Simulation summary

Calculations on CsCdBi in P6_3/mmc, hexagonal with r2SCAN+rVV10 yield a cell volume of 253.1 Å³ and a number of formula units Z of 2. With r2SCAN meta-GGA, we obtain for NaCl-type LiI a cell volume of 218.1 Å³ and a number of atoms in the cell of 8. Calculations on Na4Mg(CN2)3 in Im-3m, cubic with r2SCAN meta-GGA yield a cell volume (Z = 2) of 327.0 Å³. With r2SCAN meta-GGA, we obtain for CrB-type SrSi a cell volume of 221.4 Å³ and a number of atoms in the cell of 8.